Computed values

Compound  Symmetry  System  Method  Remark  Result
Ti4IrBi2  #140  -  r2SCAN  -  Ti 3d electron count per atom (filled states) 2.9; barycentre of the filled part of the Ti 3d band referenced to the Fermi energy -1.78 eV; Ir 5d electron count per atom (filled states) 7.8; barycentre of the filled part of the Ir 5d band referenced to the Fermi energy -3.90 eV; Bi 6s electron count per atom (filled states) 1.7; barycentre of the filled part of the Bi 6s band referenced to the Fermi energy -11.43 eV
In2Al3BiSb4(0001) surface  #160  -  r2SCAN+rVV10  may be polar  surface formation energy 0.64 J/m²
ZrTe5  #8  -  r2SCAN+rVV10 shifted to the HSE06 gap  -  n∞ 4.74; optical dielectric constant 22.4; index of refraction at 589 nm 3.67; long-wavelength birefringence 2.402; 589 nm birefringence 0.121; direct absorption onset at α = 1 μm⁻¹ 0.94 eV
Mg14CrVO16  P4/mmm  -  r2SCAN+U  -  distance to the convex hull 45 meV atom⁻¹; density 3.84 g/cm^3
scheelite-type AgTcO4(112) surface  -  -  r2SCAN+rVV10  -  surface formation energy 0.41 J/m²
Ba2ZnSbAs  #11  -  r2SCAN+rVV10 and r2SCAN  -  Fröhlich electron-phonon coupling parameter for holes 0.871; E_bind of the hole polaron 14 meV; hole-polaron mass m_pol 0.27 mₑ; average energy of the polar longitudinal-optic modes 17 meV
Hf2WS2Se4  #156  uniaxial strain ε = +1.2% along [1-100]  r2SCAN+rVV10  -  strain energy 1.221 meV atom⁻¹; σ_uniaxial (tensile > 0) 1.559 GPa
Pd2AgAl8  C2/m  -  r2SCAN  -  ⟨V_Bader⟩(Pd) 29.2 Å³; ⟨V_Bader⟩(Ag) 23.7 Å³; ⟨V_Bader⟩(Al) 11.2 Å³